Simulation summary

Calculations on Al5PAs2Sb2 [Imm2] with DFT (PBEsol) yield a unit cell volume (20 atoms) of 493.7 Å³.
Calculations on LiZrRhSn [F-43m, No. 216] with PET-MAD-S 1.6 (machine-learned potential) yield a unit cell volume (16 atoms) of 269.2 Å³ and a volume per atom of 16.83 Å³.